Calculated properties

ScMg3Zn8 (P3m1) | r2SCAN | imaginary part of the interband dielectric function at 0.5 eV 109 | imaginary part of the interband dielectric function at 0.75 eV 75 | imaginary part of the interband dielectric function at 1 eV 60 | imaginary part of the interband dielectric function at 1.25 eV 48 | imaginary part of the interband dielectric function at 1.5 eV 38 | imaginary part of the interband dielectric function at 2 eV 28
Ga2GeO5 (Pnnm), electron carriers | HSE06+SOC | max. power factor/τ (T = 900 K) 12 ×10¹⁰ W/(m K² s)